When CaPdF6 [R-3, No. 148] is calculated with HSE, the calculated band gap is 4.4 eV.
We ran r2SCAN+rVV10 on Al2LiBr8 [C2/m, No. 12] and found that its calculated band gap is 0.0 eV.
When CsNa2Be6B5O15 [C2, No. 5] (temp. 300 K) is calculated with r²SCAN, the median velocity of the phonons responsible for heat conduction is 2.1 km/s.
We ran MACE-MPA-0 (machine-learned potential) on In2Bi6N [Fm-3m, No. 225] and found that its lowest zone-center optical phonon frequency (negative if imaginary) is -136.9 1/cm.
When Pd5NiTe [P4/mmm, No. 123] (double counting: fixed, bands: pbesol, kelvin: 600) is calculated with PBEsol+DMFT at 600 K with a fixed double counting, paramagnetic, the DMFT gap in the paramagnetic phase is 0.0 eV, the largest long-time local moment (z component, paramagnetic DMFT) is 0.81 Bohr magnetons and the maximum DMFT instantaneous local moment √⟨m_z²⟩ is 1.06 Bohr magnetons.
When ZrMnO4 [P21/c] is calculated with AK13, the net magnetization is 0.0 μB/atom.
When Sn2CuNiLa [P4/nmm, No. 129] is calculated with r²SCAN, the average interband dielectric loss factor ε″ over the 800–2500 nm band is 22.
When VNbSi [Pnma, No. 62] is calculated with r²SCAN, the plasma energy is 3.12 eV, the root mean square (RMS) electron velocity on the Fermi surface is 3.83 ×10⁵ m/s, the interconnect figure of merit ρλ is 20.1 ×10⁻¹⁶ Ω m², the lowest free-carrier plasma energy is 2.70 eV, the maximum plasma energy ħω_p is 3.41 eV and the best-axis ρλ is 16.9 ×10⁻¹⁶ Ω m².
We ran r2SCAN+rVV10 with HSE06 band edges on the As_Se defect in alpha-stannous selenide and found that its number of unpaired electrons (q = 0) is 1 and its number of unpaired electrons (q = -1) is 0.00.
We ran r2SCAN+U and HSE06 on PdMnAgO4 [Imma, No. 74] and found that its highest polar LO phonon frequency is 604 1/cm.
We ran r²SCAN on HfZrRuIr [F-43m] and found that its distance between the nearest hafnium and iridium atoms is 2.83 Å, its distance between the nearest hafnium and ruthenium atoms is 2.83 Å and its distance between the nearest zirconium and ruthenium atoms is 2.83 Å.
We ran r2SCAN+rVV10 on AlNaRb2Sb2 [Ibam, No. 72] and found that its band center ε_5p − E_VBM of occupied Sb states is -1.34 eV.